Task: estimate the PET-OMat-S (machine-learned potential) result for intermetallic NbMo3Co3 (P-6m2, hexagonal).
Answer: unit-cell volume (Z = 1) 95.56 Å³ and volume per atom 13.65 Å³

Q: What does PET-OMAD-S (machine-learned potential) give for strontium lead sulfide (Sr4PbS5) (I4/mmm, tetragonal)?
A: The unit cell volume is 529.2 Å³ and the number of atoms in the cell is 20.